DFT-r2SCAN run on Y2PdGa (P21/m) finished: density of states within about 0.4 eV of the Fermi energy = 0.614 states/eV per atom
r2SCAN+D3(BJ) run on 4H(a)-TaSe2, biaxially strained by -3% in the (0001) plane, cell otherwise fixed finished: density of states within about 0.4 eV of the Fermi energy = 0.613 states/eV per atom, strain energy = 29.67 meV/atom, average of the two in-plane principal stresses (tension taken as positive) = -7.559 GPa
HSE03 run on Nb6MoCr (I4/mmm), Mn substituting for Cr, 1 in 4 finished: density of states within about 0.4 eV of the Fermi energy = 0.910 states/eV per atom
DFT-HSE06 run on triclinic Pd4In3Sn3 (P-1) finished: density of states within about 0.4 eV of the Fermi energy = 0.298 states/eV per atom
DFT-HSE06 run on tetragonal Mo5Ge3 (I4/mcm), under uniaxial strain of +1.5% in the [001] direction, other dimensions fixed finished: density of states within about 0.4 eV of the Fermi energy = 0.515 states/eV per atom
r2SCAN+SOC run on Ta2Mo (P-3m1), Nb substituting for Ta (next to 6 Mo and 2 Ta), 1 in 24 finished: density of states within about 0.4 eV of the Fermi energy = 0.952 states/eV per atom
DFT (LDA) run on orthorhombic AuAgSn (Imm2) finished: density of states within about 0.4 eV of the Fermi energy = 0.331 states/eV per atom
DFT-r2SCAN run on rhombohedral MgCdSc4O2 (R-3m), periodic 2/2 multilayer finished: density of states within about 0.4 eV of the Fermi energy = 0.576 states/eV per atom
DFT-HSE06 run on orthorhombic Zr2TaNbGe2 (Immm) finished: density of states within about 0.4 eV of the Fermi energy = 0.400 states/eV per atom
r2SCAN+SOC run on tetragonal WRu5Si4 (P4/mmm), point defect Pd_Ru (8-fold site), 20% Pd substitution (remark: doubtful) finished: density of states within about 0.4 eV of the Fermi energy = 0.343 states/eV per atom
DFT-PBEsol run on cubic HfPtNi4 (F-43m), neutral point defect v_Ni, 24-atom host supercell finished: density of states within about 0.4 eV of the Fermi energy = 1.190 states/eV per atom
DFT-HSE06 run on triclinic Zr2Sc16As6P9S3 (P1), close dopant pair finished: density of states within about 0.4 eV of the Fermi energy = 0.205 states/eV per atom